Simulation summary

Task: estimate the TM result for Na2Mg2Si2O7 (P-31m).
Answer: volume of the unit cell (Z = 1) 138.3 Å³ and volume per atom 10.64 Å³

Task: estimate the PET-OMat-S (machine-learned potential) result for AuHg2AlS4 (I-42m).
Answer: unit cell volume 383.6 Å³ and number of formula units Z 2